First-principles data

PaFrS₃ (#221) by r2SCAN+rVV10 -> Pa–S nearest-neighbor distance 2.64 Å, Fr–S nearest-neighbor distance 3.74 Å